First-principles data

Calculations on Co2MnSn (Fm-3m) with r2SCAN meta-GGA yield an elastic stiffness C11 of 252 GPa, an elastic stiffness C12 of 134 GPa and an elastic stiffness C44 of 124 GPa.
With r2SCAN+U, we obtain for Sr2CoF6 (P21/c) an elastic stiffness C44 of 31.7 GPa, an elastic stiffness C55 of 23.3 GPa, an elastic stiffness C66 of 33.2 GPa, an elastic stiffness C15 of 1.6 GPa, an elastic stiffness C25 of -0.9 GPa and an elastic stiffness C35 of 9.0 GPa.